DFT results

Ga2Ir2CoMn2V (P-4m2, no. 115) was studied in r2SCAN meta-GGA, where its V 3d partial density of states at the Fermi level per eV per V atom equals 0.69, its Mn 3d partial density of states at the Fermi level per eV per Mn atom equals 0.35, its Co 3d partial density of states at the Fermi level per eV per Co atom equals 0.51, its Ir 5d partial density of states at the Fermi level per eV per Ir atom equals 0.45, its Ga 4s partial density of states at the Fermi level per eV per Ga atom equals 0.029 and its Ga 4p partial density of states at the Fermi level per eV per Ga atom equals 0.16.
GaZn2NiSr (P4/mmm, no. 123) was studied in r2SCAN meta-GGA, where its Sr 4d partial density of states at the Fermi level per eV per Sr atom equals 1.15, its Ni 3d partial density of states at the Fermi level per eV per Ni atom equals 0.61, its Zn 3d partial density of states at the Fermi level per eV per Zn atom equals 0.010, its Ga 4s partial density of states at the Fermi level per eV per Ga atom equals 0.033 and its Ga 4p partial density of states at the Fermi level per eV per Ga atom equals 0.64.
Within r2SCAN meta-GGA, ZnAuNiTi (F-43m, no. 216) is found to have a Ti 3d partial density of states at the Fermi level per eV per Ti atom of 1.52, a Ni 3d partial density of states at the Fermi level per eV per Ni atom of 0.80, an Au 5d partial density of states at the Fermi level per eV per Au atom of 0.16 and a Zn 3d partial density of states at the Fermi level per eV per Zn atom of 0.009.
In4Pt4Mg3 (Immm, no. 71) was studied in r2SCAN meta-GGA, where its Pt 5d partial density of states at the Fermi level per eV per Pt atom equals 0.27, its In 5s partial density of states at the Fermi level per eV per In atom equals 0.10 and its In 5p partial density of states at the Fermi level per eV per In atom equals 0.39.
As2Se3 (P-31c, no. 163) was studied in r2SCAN+rVV10, where its As 4s partial density of states at the Fermi level per eV per As atom equals 0.008, its As 4p partial density of states at the Fermi level per eV per As atom equals 0.018 and its Se 4p partial density of states at the Fermi level per eV per Se atom equals 0.021.
Pt2Rh3V4 (C2/m, no. 12) was studied in r2SCAN meta-GGA, where its V 3d partial density of states at the Fermi level per eV per V atom equals 1.07, its Rh 4d partial density of states at the Fermi level per eV per Rh atom equals 0.45 and its Pt 5d partial density of states at the Fermi level per eV per Pt atom equals 0.28.
Within r2SCAN meta-GGA, NiMoGe (Pnma, no. 62) is found to have a Mo 4d partial density of states at the Fermi level per eV per Mo atom of 0.88, a Ni 3d partial density of states at the Fermi level per eV per Ni atom of 0.39, a Ge 4s partial density of states at the Fermi level per eV per Ge atom of 0.012 and a Ge 4p partial density of states at the Fermi level per eV per Ge atom of 0.080.
Ru6Mn5Si (Immm, no. 71) was studied in r2SCAN meta-GGA, where its Mn 3d partial density of states at the Fermi level per eV per Mn atom equals 0.42, its Ru 4d partial density of states at the Fermi level per eV per Ru atom equals 0.65 and its Si 3p partial density of states at the Fermi level per eV per Si atom equals 0.18.